DFT results

[HSE06] orthoferrite FeTmO₃ (remark: 4f moments left out): total magnetic moment = 0.00 μB per formula unit
[r2SCAN] IrMnAs [F4̄3m]: total magnetic moment = 3.08 μB per formula unit
[r²SCAN+U] Co₆Ni₇SrO₁₈ [P1̄]: total magnetic moment = 0.00 μB per formula unit
[r2SCAN] BePt₆Ir₂Si₃ [Cmmm]: total magnetic moment = 0.00 μB per formula unit
[LDA] NiIr₂Co₂ [Cm] (remark: another spin order may be lower): total magnetic moment = 2.35 μB per formula unit
[r2SCAN] B1 TaC: total magnetic moment = 0.00 μB per formula unit
[optB86b-vdW] SrRe2O8 [I4/m]: total magnetic moment = 0.00 μB per formula unit
[r²SCAN+rVV10] Sc₂S₃ [R3̄]: total magnetic moment = 0.00 μB per formula unit
[r2SCAN] Pd₄AsSe₇ [P2₁]: total magnetic moment = 0.00 μB per formula unit
[r²SCAN+rVV10] NbReO6 [P4mm]: total magnetic moment = 0.00 μB per formula unit
[r²SCAN+U] La7Mo7O30 [R3] (remark: the magnetic order is undecided): total magnetic moment = 3.00 μB per formula unit
[r2SCAN] Mo2GeSi3 [P4mm]: total magnetic moment = 0.00 μB per formula unit
[PBE] Fe₁₂Li₂P₇ [P6̄] (remark: other calculations of this phase find no net moment): total magnetic moment = 9.85 μB per formula unit
[r²SCAN+U] clinopyroxene CoGeO₃: total magnetic moment = 0.00 μB per formula unit
[PBEsol] Ca₂NaC₆S₂ [R3m]: total magnetic moment = 0.00 μB per formula unit
[r2SCAN] EuAlB₂O₆ [R3̄]: total magnetic moment = 6.0 μB per formula unit
[r2SCAN] AlMg₂Y₂LiB₁₂ [Pnma]: total magnetic moment = 0.00 μB per formula unit
[r2SCAN] Pa₂LuO₆ [Immm] (remark: the magnetic order is undecided): total magnetic moment = 1.00 μB per formula unit
[vdW-DF-cx] Ti₅Ge₃ [P6₃/mcm]: total magnetic moment = 0.00 μB per formula unit
[rVV10] WMoCr₄S₄Se₈ [Cm] (remark: doubtful): total magnetic moment = 0.00 μB per formula unit
[PBEsol+U] MnPbLi₂Cl₆ [R3̄] (remark: another spin order may be lower): total magnetic moment = 5.0 μB per formula unit
[HSE06] SnRhLiO₄ [Imma]: total magnetic moment = 0.00 μB per formula unit
[v2-sregTM] Ta2NiS4 [P-3m1] (remark: other calculations of this phase find no net moment): total magnetic moment = 1.23 μB per formula unit
[PBEsol] CoCu2SiSe4 [I-42m] (remark: not the ground state): total magnetic moment = 2.76 μB per formula unit